Simulation summary

HfGeO4 (Cmmm) | SevenNet-0 (machine-learned potential) | lowest optical phonon at the zone centre (negative if imaginary) 133.3 cm⁻¹
Sn2HfGeN4 (Cm) | r²SCAN | lowest optical phonon at the zone centre (negative if imaginary) 86.47 cm⁻¹
SnCaP2 (I-42d) | LDA | lowest optical phonon at the zone centre (negative if imaginary) 74.71 cm⁻¹
ZrAl2PbO6 (P-3m1) | MACE-MPA-0 (machine-learned potential) | lowest optical phonon at the zone centre (negative if imaginary) 55.94 cm⁻¹
c-Zr3N4 (I-43d), biaxial ε_∥ = -0.5%, (110) plane | PBEsol | lowest optical phonon at the zone centre (negative if imaginary) 142.6 cm⁻¹
ordered In0.6Al0.4P0.2As0.8 (R3m) | PET-MAD-S 1.6 (machine-learned potential) | lowest optical phonon at the zone centre (negative if imaginary) 35.24 cm⁻¹ | mean lattice thermal conductivity at 300 K 20.32 W/(m K) | lattice thermal conductivity across the c axis at 300 K 24.27 W/(m K) | lattice thermal conductivity along the c axis at 300 K 12.43 W/(m K) | mean lattice thermal conductivity at 300 K with a single isotope of each element 20.35 W/(m K)
ordered Ge0.75Sn0.25 (C2/m) | PBEsol (remark: metallic, and in good metals electrons carry most of the heat; the lattice part leaves out scattering by electrons, so may be too high) | lowest optical phonon at the zone centre (negative if imaginary) 44.93 cm⁻¹ | mean lattice thermal conductivity at 300 K 21.29 W/(m K) | mean lattice thermal conductivity at 300 K with a single isotope of each element 22.71 W/(m K)
Ga2MgTe4 (P-42m) | HSE06 | lowest optical phonon at the zone centre (negative if imaginary) 58.02 cm⁻¹
Mg2Hg2SSeTe2 (Cmm2), on the lattice of Cd2Hg2SSeTe2 | PBEsol | lowest optical phonon at the zone centre (negative if imaginary) 19.12 cm⁻¹
Ga3N2As (P3m1), biaxial ε_∥ = +1%, (10-10) plane | PET-MAD-S 1.6 (machine-learned potential) | lowest optical phonon at the zone centre (negative if imaginary) 40.81 cm⁻¹
CoZrSi2 (R-3m) | HSE06 | lowest optical phonon at the zone centre (negative if imaginary) 191.8 cm⁻¹
RuNbSi (P-6m2), cell parameters taken from NbRuGe | rev-vdW-DF2 | lowest optical phonon at the zone centre (negative if imaginary) 121.4 cm⁻¹
GaTlAg2O4 (P-3m1) | PBEsol | lowest optical phonon at the zone centre (negative if imaginary) 22.78 cm⁻¹
ordered Sn0.5Ge2.5C (Cmm2), under an applied pressure of 8 GPa | r²SCAN (remark: doubtful: the cell's symmetry or starting geometry may have kept it from a lower structure) | lowest optical phonon at the zone centre (negative if imaginary) 22.60 cm⁻¹
NiPd2Sc3 (P4/mmm) | SG4 | lowest optical phonon at the zone centre (negative if imaginary) 80.73 cm⁻¹
zircon (ZrSiO4), biaxial ε_∥ = +4.5%, (110) plane | PBEsol | lowest optical phonon at the zone centre (negative if imaginary) 152.6 cm⁻¹ | mean electronic relative permittivity 4.309 | long-wavelength refractive index (mean over directions) 2.076 [experiment: unstrained ZrSiO4 (zircon, I41/amd): electronic permittivity = 3.84 (at optical frequencies, approximate), refractive index = 1.95 (at 589 nm)]
Mg3Cu2In (P4/mmm), +1.5% biaxial strain in the (001) plane | PBEsol | lowest optical phonon at the zone centre (negative if imaginary) 63.41 cm⁻¹
cristobalite-type AlPO4 (I-4) | PBEsol | lowest optical phonon at the zone centre (negative if imaginary) 112.8 cm⁻¹
Al3NPAs (Imm2), +1% uniaxial strain along [010] | r²SCAN | lowest optical phonon at the zone centre (negative if imaginary) 113.2 cm⁻¹ | mean lattice thermal conductivity at 300 K 24.07 W/(m K) | mean lattice thermal conductivity at 300 K with a single isotope of each element 24.07 W/(m K)
RhEuSi (P4/nmm) | r²SCAN | lowest optical phonon at the zone centre (negative if imaginary) 89.85 cm⁻¹
ZrSe2Br2 (C2/m) | HSE06+D3 | lowest optical phonon at the zone centre (negative if imaginary) 49.54 cm⁻¹
CuGa3As2Se2 (P-4m2), at 4.5 GPa | PBEsol (remark: doubtful: differences from other cells or methods may come from unequal k-meshes, smearings or other settings) | lowest optical phonon at the zone centre (negative if imaginary) 44.40 cm⁻¹
KIF2 (P6_3/mmc) | PBEsol | lowest optical phonon at the zone centre (negative if imaginary) -31.40 cm⁻¹
Bi6Ga5In (P3m1), biaxial ε_∥ = -2%, (0001) plane | r²SCAN (remark: doubtful: differences from other cells or methods may come from unequal k-meshes, smearings or other settings) | lowest optical phonon at the zone centre (negative if imaginary) 19.62 cm⁻¹
NiV4 (C2/m), biaxial ε_∥ = -1.5%, (001) plane | PET-OMat-S (machine-learned potential) | lowest optical phonon at the zone centre (negative if imaginary) 133.2 cm⁻¹
Ta3W2Co (P4/mmm) | HSE06 | lowest optical phonon at the zone centre (negative if imaginary) 65.56 cm⁻¹
AgNi3Fe2 (P4/mmm) | r²SCAN (remark: doubtful: it relaxed to a cell whose proportions differ from the given one's by over 8%) | lowest optical phonon at the zone centre (negative if imaginary) 88.43 cm⁻¹
Cd2MgSe3 (P3m1) | r²SCAN | lowest optical phonon at the zone centre (negative if imaginary) 22.95 cm⁻¹ | mean electronic relative permittivity 5.620 | long-wavelength refractive index (mean over directions) 2.371
HfCdF6 (Fm-3m), under an applied pressure of 16 GPa | r²SCAN | lowest optical phonon at the zone centre (negative if imaginary) -151.7 cm⁻¹ | mean electronic relative permittivity 2.068 | long-wavelength refractive index (mean over directions) 1.438 | birefringence (extraordinary less ordinary index) 0.000
Sb2Al3P5 (I-4m2), under an applied pressure of 3 GPa | PET-OMat-S (machine-learned potential) | lowest optical phonon at the zone centre (negative if imaginary) -68.77 cm⁻¹
Pd5Pb7 (I4mm) | r²SCAN | lowest optical phonon at the zone centre (negative if imaginary) 33.40 cm⁻¹
GaNiFe2 inverse Heusler alloy, cell parameters taken from Fe2NiSi | PBEsol | lowest optical phonon at the zone centre (negative if imaginary) 238.5 cm⁻¹